1:2 ordered perovskite Ta2CaBa3O9; r²SCAN; average volume of barium atoms by Bader partitioning 22.7 Å^3; average volume of calcium atoms by Bader partitioning 10.7 Å^3; average volume of tantalum atoms by Bader partitioning 9.0 Å^3; average volume of oxygen atoms by Bader partitioning 13.8 Å^3
Pd8Au2In (C2/m); r²SCAN; (ρλ)_max (worst transport axis) 15.1 ×10⁻¹⁶ Ω m²
ordered In0.5Ga0.5As (Cmmm); HSE; polycrystalline shear modulus in the Voigt-Reuss-Hill approximation 27.90 GPa; Hill-averaged Young's modulus 72.25 GPa; νH 0.295; theoretical Vickers hardness (Hv, empirical model) 4.213 GPa; longitudinal wave speed cL in a polycrystal 4.317 km/s; S-wave velocity of the polycrystalline material 2.329 km/s
Be5CaAs4 (P-3m1); MVS; mh* (harmonic average over directions) 0.379 mₑ
LuZrGe4 (Pm); GGA-PBEsol (remark: doubtful: it relaxed to a cell whose proportions differ from the given one's by over 8%); lowest zone-center optical phonon frequency (negative if imaginary) 93.04 cm^-1
Ag2In2Se3S (C2); r2SCAN + spin-orbit coupling (remark: The undoped crystal's own electrons and holes change the coefficient by 10 μV/K or more up to 10¹⁸ per cm³ at 600 K and up to 10¹⁹ at 900 K, and the second set's often at heavier doping and lower temperature too. Those values, of which some even have their sign reversed, hang on the gap, and on giving electrons and holes the same relaxation time. r2SCAN usually makes a gap too narrow. HSE06 gives these bands a gap of 1.15 eV); intrinsic σ/τ along the most conductive axis at 600 K 0.010 ×10¹⁸ per Ω m s; intrinsic σ/τ along the most conductive axis at 900 K 0.15 ×10¹⁸ per Ω m s; relaxation-time-normalized conductivity at 600 K (undoped, second-highest principal value) 0.0080 ×10¹⁸ per Ω m s; relaxation-time-normalized conductivity at 900 K (undoped, second-highest principal value) 0.12 ×10¹⁸ per Ω m s; undoped conductivity-to-relaxation-time ratio in the third most conductive principal direction at 600 K 0.0078 ×10¹⁸ per Ω m s; undoped conductivity-to-relaxation-time ratio in the third most conductive principal direction at 900 K 0.12 ×10¹⁸ per Ω m s
Ca2MnWO6 (P21/c); r2SCAN+U; mean force-constant self-term for Ca 123 N/m; mean force-constant self-term for Mn 142 N/m; mean force-constant self-term for W 611 N/m; mean force-constant self-term for O 200 N/m
CuRh2W (I4/mmm); HSEsol; mean density of states in a window of roughly ±0.2 eV centred on EF 0.350 states/eV per atom; mean magnitude of the group velocity on the Fermi surface 6.992 10⁵ m/s